First-principles data

Within r2SCAN with HSE06 band edges, V_O in rhombohedral K₃MnCrO₈ [R3m, #160] (9b site (0.18, 0.82, 0.3), in equilibrium with the compound's decomposition products) (remark: further charges may be stable) is found to have a formation energy (EF = Eg/2) of 0.54 eV.
15R-SiC [R3m, #160] (+1.6% equibiaxial strain in (112̄0)) was studied in DFT-r2SCAN, where its lowest optical phonon frequency at Γ (imaginary shown as negative) equals 168.3 cm-1.
tetragonal CoZn₂Sn [P4₂/mnm, #136] was studied in r2SCAN+rVV10, where its formation energy per atom equals 0.08 eV atom⁻¹.
the cubic V₃Te(111) surface [Pm3̄n, #223] (terminated by half a plane of V, with Te beneath) was studied in DFT-r2SCAN, where its surface energy γ equals 1.98 J/m2.
Within DFT-r2SCAN, SrHAsO4 [P2/c] is found to have an electric field gradient Vzz at Sr of 4.02 ×10²¹ V/m², a (Vxx − Vyy)/Vzz at the Sr site of 0.52, an absolute value of the nuclear quadrupole coupling constant of strontium of 29.7 MHz, a Sr NQR frequency ν_NQR (highest line) of 4.83 MHz, an electric field gradient Vzz at H of -0.42 ×10²¹ V/m² and a (Vxx − Vyy)/Vzz at the H site of 0.99.
tetragonal NdBi₂O₄Br [P4/mmm, #123] was studied in r2SCAN shifted to the HSE06 gap (remark: 4f levels left out), where its theoretical optical absorption onset relative to Eg equals 0.91 eV, its optical absorption edge at 10 μm⁻¹ (direct transitions only) equals 4.15 eV, its α at 589 nm (direct transitions only) equals 0.00 per μm and its theoretical maximum power conversion efficiency of a 0.5 μm thick solar cell from direct absorption equals 3.2 %.
monoclinic Rb₂MnP₂S₆ [P2₁/c, #14] (at T = 300 K) was studied in r2SCAN+rVV10, where its 3rd-order/2nd-order force ratio in percent for thermal displacements with classical statistics equals 18, its percent 4-phonon contribution to τ⁻¹ of heat-carrying phonons equals 22 and its coherences' conductivity κC as a percentage of total lattice thermal conductivity equals 26.
rhombohedral ordered Hf₀.₇₅Ti₀.₂₅Fe₂ [R3m, #160] was studied in DFT-PBEsol (remark: doubtful), where its lowest optical phonon frequency at Γ (imaginary shown as negative) equals 83.53 cm-1.